| crystal | symmetry | functional | N(E<sub>F</sub>) [per eV per atom] |
|---|---|---|---|
| trigonal AgTa<sub>2</sub>S<sub>4</sub> | P3m1 | r2SCAN+rVV10 | 0.35 |